MoYN2 in Pnma / r2SCAN / magnetic moment: 0.00 μB per formula unit
CrCaKO4 in P21/m / r2SCAN+U / magnetic moment: 1.00 μB per formula unit